r2SCAN+U run on trigonal BiCoO6Rh (P312, trigonal) finished: G-modulus = 78.4 GPa, elastic modulus = 194 GPa, Poisson's coefficient ν = 0.24, calculated density = 7.63 g/cc, bulk modulus (K) = 112 GPa, universal elastic anisotropy (AU) = 0.66
r2SCAN+rVV10 run on Ba2AgSb (Fm-3m) finished: G-modulus = 19.7 GPa, elastic modulus = 49.3 GPa, Poisson's coefficient ν = 0.25, calculated density = 5.95 g/cc, bulk modulus (K) = 33.0 GPa, universal elastic anisotropy (AU) = 0.01
r²SCAN run on tetragonal AgAu6Cu (P4/mmm, tetragonal) finished: G-modulus = 23.1 GPa, elastic modulus = 65.8 GPa, Poisson's coefficient ν = 0.43, calculated density = 16.7 g/cc, bulk modulus (K) = 147 GPa, universal elastic anisotropy (AU) = 1.2
r²SCAN run on cubic Ni6PtSc12 (Im-3, cubic) finished: G-modulus = 22.8 GPa, elastic modulus = 63.0 GPa, Poisson's coefficient ν = 0.38, calculated density = 5.13 g/cc, bulk modulus (K) = 88.3 GPa, universal elastic anisotropy (AU) = 0.00
r2SCAN+rVV10 run on orthorhombic Mg3V2O8 (magnesium orthovanadate) (Cmce, orthorhombic) finished: G-modulus = 72 GPa, elastic modulus = 180 GPa
r²SCAN run on orthorhombic BaGaNdO4 (P212121, orthorhombic) finished: G-modulus = 55.1 GPa, elastic modulus = 142 GPa, Poisson's coefficient ν = 0.29, calculated density = 6.66 g/cc, bulk modulus (K) = 108 GPa, universal elastic anisotropy (AU) = 0.49
r²SCAN run on cubic AuPd2Sb (Fm-3m, cubic) finished: G-modulus = 20.5 GPa, elastic modulus = 58.6 GPa, Poisson's coefficient ν = 0.43, calculated density = 12.8 g/cc, bulk modulus (K) = 146 GPa, universal elastic anisotropy (AU) = 5.8
r2SCAN+rVV10 run on half-Heusler BiLiMg (F-43m, cubic) finished: G-modulus = 25.6 GPa, elastic modulus = 62.0 GPa, Poisson's coefficient ν = 0.21, calculated density = 5.19 g/cc, bulk modulus (K) = 35.8 GPa, universal elastic anisotropy (AU) = 0.14
r2SCAN+rVV10 run on tetragonal Ba2Se3 (I41md, tetragonal) finished: G-modulus = 17 GPa, elastic modulus = 45 GPa
r²SCAN run on marcasite-type manganese diantimonide (Pnnm, orthorhombic) finished: G-modulus = 31.4 GPa, elastic modulus = 79.0 GPa, Poisson's coefficient ν = 0.26, calculated density = 6.80 g/cc, bulk modulus (K) = 51.0 GPa, universal elastic anisotropy (AU) = 1.7
r²SCAN run on orthorhombic AlYZn2 (Cmcm, orthorhombic) finished: G-modulus = 58.5 GPa, elastic modulus = 142 GPa, Poisson's coefficient ν = 0.21, calculated density = 5.53 g/cc, bulk modulus (K) = 82.9 GPa, universal elastic anisotropy (AU) = 0.23
r²SCAN run on LaZnPO (P4/nmm) finished: G-modulus = 45 GPa, elastic modulus = 113 GPa
r²SCAN run on Nb9Mo7 (Pm-3m) finished: G-modulus = 70 GPa, elastic modulus = 189 GPa
r²SCAN run on tetragonal CCoGaSc2 (P4/mmm, tetragonal) finished: G-modulus = 77.3 GPa, elastic modulus = 191 GPa, Poisson's coefficient ν = 0.24, calculated density = 5.04 g/cc, bulk modulus (K) = 120 GPa, universal elastic anisotropy (AU) = 0.42
r²SCAN run on tetragonal Al4CuPd5 (P4/mmm, tetragonal) finished: G-modulus = 48.9 GPa, elastic modulus = 134 GPa, Poisson's coefficient ν = 0.37, calculated density = 8.37 g/cc, bulk modulus (K) = 172 GPa, universal elastic anisotropy (AU) = 4.1
r2SCAN+U run on rhombohedral Co3CuO4 (R-3m, rhombohedral) finished: G-modulus = 46 GPa, elastic modulus = 126 GPa
r2SCAN+rVV10 run on rhombohedral FeNiSb2TiZr (R3m, rhombohedral) finished: G-modulus = 82 GPa, elastic modulus = 206 GPa
r²SCAN run on Y2AuSi2 (C2/m) finished: G-modulus = 58.6 GPa, elastic modulus = 147 GPa, Poisson's coefficient ν = 0.26, calculated density = 6.97 g/cc, bulk modulus (K) = 98.9 GPa, universal elastic anisotropy (AU) = 0.26
r2SCAN+rVV10 run on orthorhombic SnTe3Zr (Pnma, orthorhombic) finished: G-modulus = 14.3 GPa, elastic modulus = 35.6 GPa, Poisson's coefficient ν = 0.25, calculated density = 5.96 g/cc, bulk modulus (K) = 22.4 GPa, universal elastic anisotropy (AU) = 1.0
r²SCAN run on Ag2Ga2Se3S (C2) finished: G-modulus = 18 GPa, elastic modulus = 48 GPa
r²SCAN run on tetragonal Ge3SrZn (I4mm, tetragonal) finished: G-modulus = 22.7 GPa, elastic modulus = 60.6 GPa, Poisson's coefficient ν = 0.34, calculated density = 5.75 g/cc, bulk modulus (K) = 61.3 GPa, universal elastic anisotropy (AU) = 2.8
r²SCAN run on CuMg(SeO3)2 (C2/m) finished: G-modulus = 28.9 GPa, elastic modulus = 74.5 GPa, Poisson's coefficient ν = 0.29, calculated density = 4.18 g/cc, bulk modulus (K) = 44.8 GPa, universal elastic anisotropy (AU) = 3.2
r²SCAN run on tetragonal CHf2Sc2Sn2 (I4/mmm, tetragonal) finished: G-modulus = 51.0 GPa, elastic modulus = 131 GPa, Poisson's coefficient ν = 0.28, calculated density = 7.84 g/cc, bulk modulus (K) = 99.9 GPa, universal elastic anisotropy (AU) = 1.4
r²SCAN run on rhombohedral Ba3In4O9 (R32, rhombohedral) finished: G-modulus = 48 GPa, elastic modulus = 127 GPa